Computed values

DFT-HSE06 run on amorphous SnO2, Ge on Sn's site (remark: this method missed its lab check; a learned potential made the glass; only 2 of 6 sites gave a value) finished: standard deviation over sites of the vertical level above valence band (charge +1 to 0) = 0.30 eV, standard deviation over sites of the vertical level above valence band (charge -2 to -1) = 0.57 eV
DFT-HSE06 run on amorphous WO3, interstitial Cu (remark: this method missed its lab check; a learned potential made the glass; only 3 of 6 sites gave a value) finished: standard deviation over sites of the vertical level above valence band (charge +3 to +2) = 0.12 eV